DFT results

compound; symmetry; theory; result
Sr3SSe2; P-3m1, #164; DFT-r2SCAN; "conventional cell volume 178.4 Å³; number of formula units Z 1"
MgPd5Cd2; I4/mmm, #139; DFT-HSE06; "conventional cell volume 259.3 Å³; number of formula units Z 2"
Ca2Pt2In; Immm, #71; DFT-PBEsol; conventional cell volume (10 atoms) 220.2 Å³
Ag4PbSiS6; Cm, #8; DFT-HSE06; "conventional cell volume 568.9 Å³; number of atoms in the cell 24"